Computed values

We ran r2SCAN with spin–orbit coupling on Cu2ZnSiSe3S (#8) (remark: The undoped crystal's own electrons and holes change the coefficient by 10 μV/K or more up to 10¹⁸ per cm³ at 900 K, and the second set's often at heavier doping and lower temperature too. Those values hang on the gap, and on giving electrons and holes the same relaxation time. r2SCAN usually makes a gap too narrow. HSE06 gives these bands a gap of 1.75 eV) and found that its intrinsic conductivity per unit relaxation time (σ/τ) at T = 600 K is 0.00030 ×10¹⁸ per Ω m s and its intrinsic conductivity per unit relaxation time (σ/τ) at T = 900 K is 0.015 ×10¹⁸ per Ω m s.

When C8H12CdN6O4S2 (#14) is calculated with r2SCAN+rVV10, the stiffness coefficient c46 is 1.4 GPa.

When Mn2ZrF8 (#12) is calculated with r2SCAN+U, the average electron effective mass is 13.00 m₀.

When Na3InCl6 (#163) is calculated with r2SCAN and r2SCAN+rVV10, the highest polar LO phonon frequency is 294 1/cm.

When Sc3IrAu2 (#123) is calculated with r2SCAN meta-GGA, the average net Bader charge per Sc atom is 1.65 e, the average net Bader charge per Ir atom is -1.85 e and the average net Bader charge per Au atom is -1.55 e.

We ran r2SCAN meta-GGA on BaGdO3 (#167) and found that its volume per atom is 16.7 A^3/atom.

When Sr2PbO4 (Pbam) is calculated with r2SCAN shifted to the HSE06 gap, the a-axis refractive index at 589 nm is 2.10, the real part of the refractive index for E ∥ b at 589 nm is 2.15 and the refractive index along the c axis at 589 nm is 2.14.

When chalcopyrite silver indium diselenide ([001] axis strained uniaxially by +2.4%) is calculated with HSE06 hybrid DFT, the optical absorption threshold at 10 per micron is 2.516 eV, the reflectivity at 589 nm is 21.68 %, the n at 589 nm is 2.705, the k at 589 nm is 0.298, the n at 193 nm is 2.240 and the k at 193 nm is 1.522. Experiment gives unstrained AgInSe2 (chalcopyrite, I-42d) a refractive index of 2.62 (at 10600 nm).

When LiPtCd2 (#225) is calculated with r2SCAN meta-GGA, the interband contribution to ε_2 at 3 eV is 5.5 and the interband contribution to ε_2 at 5 eV is 3.4.

When W5Ag (#65) (biaxially strained by -2% in the (001) plane) is calculated with BEEF-vdW, the volume per atom is 16.2 A^3/atom.

We ran r2SCAN meta-GGA on InB2NSb2 (#156) (in the unit cell of GaB2NSb2) and found that its bulk modulus is 144 GPa.

When Eu2SeI2 (#166) is calculated with r2SCAN+rVV10 shifted to the HSE06 gap, the calculated optical absorption onset relative to E_g is 0.21 eV, the photon energy at which the direct absorption coefficient reaches 10 μm⁻¹ is 1.97 eV, the direct contribution to the absorption coefficient at 589 nm is 31 per μm and the photovoltaic efficiency limit of a 0.5 μm film from direct optical transitions is 20.5 %.

We ran HSE06 hybrid DFT on rock-salt hafnium mononitride (#225) and found that its N(E) within ~0.4 eV of E_F is 0.261 states/eV per atom.

When FeCoIr2 (#119) is calculated with r2SCAN meta-GGA, the saturation magnetic polarisation J_s is 1.07 T and the spin polarization at E_F is -24 %.

When ScYAl2N4 (#10) is calculated with r2SCAN meta-GGA, the average Y-site bond length (6 nearest neighbors) is 2.309 angstrom.

When Bi2TiO5 (#36) is calculated with r2SCAN meta-GGA, the rms atomic displacement of bismuth per Cartesian direction at 0 K is 0.033 angstrom, the rms atomic displacement of titanium per Cartesian direction at 0 K is 0.040 angstrom and the rms atomic displacement of oxygen per Cartesian direction at 0 K is 0.065 angstrom.

We ran r2SCAN+rVV10 on the (10-10) surface of SrPtSb (P-6m2) (ending in Pt over Sb and, on the other side, ending in Sr over Sb) and found that its average surface energy of the two slab faces is 1.14 J m⁻² and its mean tensile surface stress averaged over in-plane directions is -0.1 N/m.

When Cu3O (#162) (6 GPa) is calculated with r2SCAN meta-GGA, the lowest ω_opt(Γ) (< 0 if imaginary) is 112.2 1/cm.

We ran r2SCAN meta-GGA on a neutral N vacancy (Vac_N) in Mn4VN5 (#87) and found that its vacancy-induced change in total magnetic moment is 0.39 μ_B.

We ran r2SCAN meta-GGA on NbNiRhCu (#119) and found that its magnitude of the Cu quadrupole coupling constant is 17.3 MHz and its highest nuclear quadrupole resonance frequency of copper is 8.66 MHz.

We ran r2SCAN+rVV10 on Ga4GeSb2Te (#121) and found that its frequency of the highest phonon mode is 278 1/cm, its highest long-wavelength LO phonon frequency ω_LO is 278 1/cm, its average phonon frequency ⟨ω⟩ is 150 1/cm, its Debye temperature from the first moment of the phonon density of states is 287 K, its largest gap in the phonon spectrum is 16 1/cm and its vibrational energy at 0 K is 27.9 meV/atom.

When PbCuAsS3 (Pmn21) is calculated with DFT (PBEsol), the high-frequency dielectric constant is 10.7.

When a Te vacancy (VTe) in Al2TeSe2 (#109) is calculated with DD-RSH-CAM (remark: further charges may be stable), the trap level E_t − E_v (2+/0) is 0.84 eV, the trap depth E_c − E_t (2+/0) is 2.94 eV, the trap level E_t − E_v (0/-) is 2.75 eV, the trap depth E_c − E_t (0/-) is 1.04 eV, the trap level E_t − E_v (-/2-) is 3.13 eV and the trap depth E_c − E_t (-/2-) is 0.65 eV.

When Y4PdAl (F-43m) is calculated with r2SCAN meta-GGA, the unscreened plasma frequency is 1.6 eV, the Fermi velocity v_F (rms) is 0.17 ×10⁶ m/s, the ω_log is 12 meV, the coupling-weighted RMS phonon energy is 14 meV, the Eliashberg function moment 2∫ω α²F(ω) dω is 100 meV² and the phonon energy at which the cumulative electron-phonon coupling λ(ω) reaches half its total is 11 meV.

We ran r2SCAN meta-GGA on SrPd4Zn6 (#187) and found that its width of the hyperbolic region is 0.00 eV and its average interband ε₂ between 800 and 2500 nm is 46.

When Hf2CoPdCu2Al2 (#115) is calculated with r2SCAN meta-GGA, the worst-axis resistivity scaling figure of merit ρ_0 × λ is 30.0 ×10⁻¹⁶ Ω m².

When TiV6Ga (Amm2) is calculated with DFT (PBEsol), the N(E) within ~0.2 eV of E_F is 1.222 states/eV per atom, the Voigt–Reuss–Hill shear modulus is 44.19 GPa, the Young's modulus E in the Hill approximation is 122.3 GPa, the Poisson's ratio ν_H in the Hill approximation is 0.383, the longitudinal sound velocity v_l (polycrystalline) is 5.996 km s⁻¹ and the transverse acoustic velocity v_T in polycrystalline form is 2.607 km s⁻¹.

When Mg2C3 (magnesium sesquicarbide) (#12) is calculated with r2SCAN meta-GGA, the calculated bandgap energy is 1.86 eV.

When MoRu3 (#25) is calculated with MS-PBEl (remark: doubtful: it includes the strain energy of another functional's geometry), the relative energy vs. the P63/mmc polymorph is 43.00 meV/atom.

When V2WSi2 (#127) is calculated with optB86b-vdW, the volume per atom is 13.5 A^3/atom.

When AgCuZnSnSe4 (I-4) is calculated with HSE06 with spin–orbit coupling, the undoped a-axis Seebeck coefficient at 600 K is -457 uV/K, the undoped a-axis Seebeck coefficient at 900 K is -296 uV/K, the undoped c-axis Seebeck coefficient at 600 K is -434 uV/K and the undoped c-axis Seebeck coefficient at 900 K is -267 uV/K.

We ran r2SCAN meta-GGA on ThCu4Si3 (P4/mmm) and found that its real part of the relative permittivity at 633 nm is 6.2 and its Im(ε) at 633 nm is 17.